Simulation summary

Compound	Symmetry	Functional	Volume scaling exponent of the magnetic moment	Bulk modulus of elasticity [GPa]
Sc3Hf3FeBi2	P-62m	r2SCAN meta-GGA	0.80	80.0
Zr5Cu4Zn	P4/mmm	r2SCAN meta-GGA	1.41	121
Fe4Co8Al3Si	R-3m	r2SCAN meta-GGA	0.33	212
YNi4Cd	F-43m	r2SCAN meta-GGA	4.69	143
SrMnAs2	P4/nmm	r2SCAN meta-GGA	0.43	51.5
Ni5(PO4)2(P2O7)2	P2_1/c	r²SCAN+U	0.56	62.9
ScNi4Pt	F-43m	r2SCAN meta-GGA	1.31	193
PdV4Se8	F-43m	r2SCAN meta-GGA	0.84	63.9